1. antifluorite Ca2Ge, magnesium on the calcium site (Mg(Ca)), under the most favorable growth conditions for the defect: r²SCAN with HSE06 band edges defect formation energy at the valence band maximum (q = 0) 0.49 eV
2. SrLu2O4 (Cmcm): DFT (r2SCAN) α_e 2.41, electron polaron binding energy E_p 158 meV, effective mass of the electron polaron 1.1 mₑ, α_h 4.90, polaron binding energy for holes 342 meV, average ħω_LO 64 meV
3. amorphous Hf65Al35 oxide: r²SCAN+rVV10 (remark: a learned potential made the glass; this method failed its lab check; its conductivities tend to be low) 600 K thermal conductivity by the Allen-Feldman (AF) method 1.01 W/(m K)
4. Ca2SiS4 (#62): DFT (r2SCAN) electron effective mass 1.10 mₑ
5. SnPdTi2 (#139): DFT (r2SCAN) modulus of rigidity 46 GPa
6. Al2MgSiO6 (#146): SevenNet-l3i5 (machine-learned potential) cell volume per atom 8.9 Å^3/atom
7. CaCu2Al3 (Cmcm): DFT (r2SCAN) ε_2^inter(0.5 eV) 39, ε_2^inter(0.75 eV) 24, ε_2^inter(1 eV) 24, ε_2^inter(1.25 eV) 35, ε_2^inter(1.5 eV) 34, ε_2^inter(2 eV) 31
8. TaLiO2 (#194), p-type transport: HSE06+SOC (PF/τ)_max (300 K) 3.8 ×10¹⁰ W/(m K² s), (PF/τ)_max (600 K) 13 ×10¹⁰ W/(m K² s), (PF/τ)_max (900 K) 29 ×10¹⁰ W/(m K² s)
9. hR24-WB3 (R-3m): PET-OMat-S (machine-learned potential) cell volume per atom 9.2 Å^3/atom
10. (221) GaOs surface (#221): DFT (r2SCAN) work function 4.97 eV
11. Nb4VMo3 (Pmmm): DFT (r2SCAN) ρλ along the worst axis 13.6 ×10⁻¹⁶ Ω m²
12. HfBa6O8 (#225): DFT (r2SCAN) second-order elastic constant C11 139 GPa, second-order elastic constant C12 51.4 GPa, second-order elastic constant C44 40.4 GPa
13. SnIn7Mg4 (#2): DFT (r2SCAN) average QTAIM charge of Mg 1.39 e, average QTAIM charge of In -0.70 e, average QTAIM charge of Sn -0.68 e
14. BiMnO5P (#14), at T = 300 K: r²SCAN+U frequency at which the normalised accumulated lattice thermal conductivity for 100 nm crystallites reaches 50% 45 cm⁻¹, frequency at which the normalised accumulated lattice thermal conductivity for 100 nm crystallites reaches 90% 243 cm⁻¹
15. C32H34N2O2S2 (#2), at 1.5 GPa: r²SCAN+D3(BJ) (remark: doubtful) hole effective mass (harmonic mean over directions) 7.202 mₑ
16. GaC4N2H4Cl3 (#15): r²SCAN+rVV10 hole mass along an axis tilted 2° from [101] 1.4 mₑ, hole effective mass along the b axis 11 mₑ, hole effective mass along [10−1] 11 mₑ